DFT results

PBEsol run on Pt, under uniaxial strain of -2.4% in the [110] direction, other dimensions fixed finished: mean distance to the nearest neighbour = 2.704 Å, shortest distance from Pt to its first shell of neighbours = 2.704 Å, longest distance from Pt to its first shell of neighbours = 2.770 Å
r2SCAN run on Mo2C in P-31m finished: formation energy = -0.11 eV per atom [experimental value: Mo2C (hexagonal, P63/mmc): formation enthalpy -11 kcal/mol, or -0.159 eV/atom]
HSE06 run on TlSr2SbO6 in R3, no. 146 finished: calculated band gap = 3.32 eV
r2SCAN run on HfRhGe in P-62m, no. 189 finished: density = 12.02 g/cm³, energy above competing phases = 9 meV/atom, cohesive energy = 6.15 eV/atom, states at Fermi level = 0.57 per eV per atom
PBEsol run on fluorite-type AuGa2 finished: formation energy = -0.25 eV per atom
revPBE+D3(BJ) run on 6R-PbI2 in R-3m, no. 166, 2D form, 2-layer finished: cleavage energy = 0.29 J/m²
HSE06 run on ordered Ag2Se0.5S0.5 in Amm2, no. 38 finished: formation energy = -0.16 eV per atom
PBE run on hexagonal Laves phase ZrOs2 finished: density = 15.40 g/cm³, energy above competing phases = -27 meV/atom, cohesive energy = 8.06 eV/atom, states at Fermi level = 0.85 per eV per atom
PBEsol run on Li3GaF6 in R3 finished: static dielectric constant = 8.2
r2SCAN+rVV10 run on KBaPt3Sb3 in P-6, no. 174 finished: density = 7.36 g/cm³, cohesive energy = 4.19 eV/atom, states at Fermi level = 0.55 per eV per atom
r2SCAN with independent particles and HSE06's gap, where absorption reaches 1 per μm run on Sr8Al12O21Te2 in Pm, no. 6 finished: photon energy at which absorption reaches 1 per μm = 3.37 eV
r2SCAN run on Ba2HgBr6 in Fm-3m, no. 225 finished: net magnetic moment = 0.00 μB per atom